crystal  space group  system  functional  remark  result
Tb<sub>2</sub>Co<sub>2</sub>Al  Immm  -  DFT (r2SCAN)  -  ρλ along the worst axis 24.8 ×10⁻¹⁶ Ω m²
AgP<sub>3</sub>O<sub>8</sub>  C2/m  -  DFT (PBEsol)  -  theoretical largest gap near E<sub>F</sub> 3.009 eV; theoretical E<sub>gap</sub> (HOMO-LUMO) 3.009 eV
HfNi<sub>9</sub>Ge<sub>2</sub>  P4/mmm  -  DFT (r2SCAN)  -  average Hf Bader charge 1.59 e; average Ni Bader charge -0.22 e; average Ge Bader charge 0.20 e
ZrRu<sub>2</sub>Si  Fm-3m  1.5 GPa  AM05  -  theoretical VBM–CBM gap 0.27 eV
La<sub>3</sub>ZnGaSe<sub>7</sub>  P6<sub>3</sub>  F-on-Se substitution, 6c site (0.09, 0.57, 0.73), most favorable growth conditions for this defect  r²SCAN+rVV10 with HSE06 band edges  -  energy of defect formation with the Fermi level at the gap centre 1.53 eV
La4Cu2ZnMoO12  C2/m  -  DFT (r2SCAN)  -  magnetic moment per atom 0.00 μB/atom
CaY<sub>2</sub>ZrO<sub>6</sub>  R3  -  DFT (r2SCAN)  -  bulk modulus divided by modulus of rigidity 2.17; longitudinal speed of sound 6.89 km s⁻¹; v<sub>t</sub> 3.68 km s⁻¹; average sound velocity 4.11 km s⁻¹; Debye temperature θ<sub>D</sub> 508 K; κ<sub>L</sub>,min 1.4 W/(m·K)
Ni<sub>2</sub>Pd<sub>6</sub>Au<sub>3</sub>  P-1  -  DFT (r2SCAN)  -  electric field gradient V<sub>zz</sub> at Ni -5.09 ×10²¹ V/m²; (V<sub>xx</sub> − V<sub>yy</sub>)/V<sub>zz</sub> at the Ni site 0.44; absolute value of the nuclear quadrupole coupling constant of nickel 19.9 MHz; maximum nickel nuclear quadrupole resonance (NQR) frequency 10.3 MHz
orthorhombic Ca<sub>3</sub>SiO(100) on an orthorhombic Sb<sub>2</sub>S<sub>3</sub>(100) substrate  -  -  r²SCAN+rVV10  -  work per unit area to separate the interface into two free surfaces 1.45 J/m²; shortest nearest-neighbour distance across the interface 2.23 Å
CaB4O6F2  P-1  -  DFT (r2SCAN)  -  phonon contribution to the Helmholtz free energy (T = 50 K) 115 meV atom⁻¹; phonon contribution to the Helmholtz free energy (T = 100 K) 113 meV atom⁻¹; phonon contribution to the Helmholtz free energy (T = 200 K) 106 meV atom⁻¹; phonon contribution to the Helmholtz free energy (T = 298 K) 94 meV atom⁻¹; phonon contribution to the Helmholtz free energy (T = 600 K) 31 meV atom⁻¹; phonon contribution to the Helmholtz free energy (T = 1000 K) -101 meV atom⁻¹
Ag8In2Ga  C2/m  -  DFT (r2SCAN)  -  K<sub>0</sub> 91 GPa
InAs/AlGaSb (Al fraction 0.625) interface on a (110) InAs substrate  -  -  HSE06+SOC  -  CBM of Al<sub>0.625</sub>Ga<sub>0.375</sub>Sb relative to InAs 1.334 eV; VBM of InAs relative to Al<sub>0.625</sub>Ga<sub>0.375</sub>Sb -0.407 eV; theoretical band gap E<sub>g</sub> of InAs 0.300 eV; theoretical band gap E<sub>g</sub> of Al<sub>0.625</sub>Ga<sub>0.375</sub>Sb 1.227 eV
half-Heusler ScPdBi  F-43m  -  DFT (r2SCAN)  signs depend on the cell's orientation  piezoelectric charge coefficient d14 3.3 pC/N
K<sub>3</sub>NaVBr<sub>6</sub>  R-3m  -  r²SCAN+U+rVV10  -  basal-plane hole effective mass 45 m0
TlClO<sub>3</sub>  R3m  -  r²SCAN shifted to the HSE06 gap  -  long-wavelength index of refraction 1.87; electronic dielectric constant 3.50; refractive index at 589 nm 1.91; Δn(λ → ∞) 0.151; birefringence value (Δn) at λ = 589 nm 0.156; Abbe number (ν<sub>d</sub>) 35
TmAgSe<sub>2</sub>  P2<sub>1</sub>2<sub>1</sub>2<sub>1</sub>  Mg-on-Tm substitution, at the allowed chemical potentials that minimize its formation energy  r²SCAN with HSE06 band edges  -  energy of defect formation with the Fermi level at the gap centre -0.24 eV
TiTaC  P3m1  -  DFT (r2SCAN)  -  absorption cross section per unit volume of a small sphere in water from 400 to 700 nm 12 μm²/μm³; absorption cross section per unit volume of a small sphere in water from 700 to 1350 nm 5.3 μm²/μm³
PrPtGa  Pnma  -  DFT (r2SCAN)  -  praseodymium 5d density of states at the Fermi energy per eV per praseodymium atom 0.65; platinum 5d density of states at the Fermi energy per eV per platinum atom 0.20; gallium 4s density of states at the Fermi energy per eV per gallium atom 0.043; gallium 4p density of states at the Fermi energy per eV per gallium atom 0.57
La6IrO12  R-3  (11-20) surface, ending in La over O, from the bulk band edges  hybrid DFT (HSE06)  -  E<sub>vac</sub> − E<sub>CBM</sub> 2.19 eV
Pt<sub>4</sub>AgZn<sub>8</sub>  Pmm2  -  DFT (r2SCAN)  -  density of states at the Fermi level with spin-orbit coupling 0.24 per eV per atom
GdNi  Cmcm  -  DFT (r2SCAN)  -  gadolinium 5d density of states at the Fermi energy per eV per gadolinium atom 0.74; gadolinium 4f density of states at the Fermi energy per eV per gadolinium atom 0.029; nickel 3d density of states at the Fermi energy per eV per nickel atom 0.32
Ni<sub>2</sub>PdS<sub>4</sub>  Fd-3m  -  DFT (r2SCAN)  -  normalized volume derivative of the magnetic moment, (V/M)(dM/dV) 8.14; modulus of hydrostatic compression 120 GPa
Cs<sub>2</sub>ReCl<sub>6</sub>  Fm-3m  -  r²SCAN+rVV10  -  formation energy relative to the convex hull 0.0 meV atom⁻¹; cohesive energy 3.65 eV/atom; crystal density 4.20 g cm⁻³; formation energy per atom including spin-orbit coupling -1.711 eV/atom
ordered AgGa<sub>0.5</sub>Al<sub>0.5</sub>S<sub>2</sub>  I-4  T/K = 300  DFT (r2SCAN)  -  lattice thermal conductivity along the a axis 0.99 W/(m·K); κ<sub>L</sub> along b 0.99 W/(m·K); κ<sub>ph</sub> ∥ c 0.79 W/(m·K)